Computed values

With PBEsol+DMFT, we obtain for TiAu2 (I4/mmm, no. 139) (+3.6% shear strain between [100] and [001]) a coefficient of the T-linear term in the electronic heat capacity of 6.174 mJ/(mol K²).